r²SCAN run on PtGeS [Pca2₁, orthorhombic] finished: non-polar reference's energy above the crystal = 319 meV/atom
r2SCAN+rVV10 run on Ba3Sb4 [Fdd2] finished: non-polar reference's energy above the crystal = 110 meV/atom